Computed values

Q: What does DFT (r2SCAN) give for LiCuCO3 [Ibca]?
A: The calculated band gap Eg is 2.90 eV.

Q: What does DFT-LDA give for MgHgSn2P4 [I-4]?
A: The calculated band gap Eg is 0.62 eV.